First-principles data

Formula	Space group	System	Theory	Result
NiMn2F6	No. 3	-	r²SCAN+U	E_form -2.70 eV/atom
ZnGeAsP	No. 24	start: r²SCAN	GW (G0W0 from r²SCAN)	computed bandgap energy 1.66 eV
NbZrC	P3m1	-	r2SCAN	density of states N(E) averaged over approximately EF ± 0.2 eV 0.967 states/eV per atom; Fermi-surface average of vF 2.839 10⁵ m/s
KScS2	No. 166	-	r2SCAN	density ρ 2.67 g cm⁻³; E_coh per atom 4.73 eV/atom
Li2TiB2O6	No. 148	-	a learned potential, on a structure that the potential relaxed and DFT didn't	volume after relaxation with a machine-learning interatomic potential instead of DFT 8.76 Å³ per atom; E_f (MLIP energy and geometry, not DFT-relaxed) -2.809 eV/atom; energy relative to competing phases from a machine-learning potential, on a geometry optimized with the potential but not with DFT 49 meV per atom
Li3Mg2ZnN3	No. 44	gap: HSE06, wavelength: 400, thickness: 500	an independent-particle absorption spectrum (r²SCAN, shifted to HSE06's gap)	computed absorption onset relative to the band gap 0.03 eV; spread in the absorption edge across light polarizations 0.05 eV; α at λ = 400 nm 2.60 per μm; photovoltaic efficiency limit for an absorber thickness of 500 nm 4.1 %; real refractive index (400 nm) 2.51; Δn at 400 nm 0.020
Rb3Ag(CN)2	No. 164	-	HSE06	computed minimum direct band gap 3.10 eV
Hf2TiTaN4	No. 119	-	PBEsol	volume per atom 10.7 Å³ per atom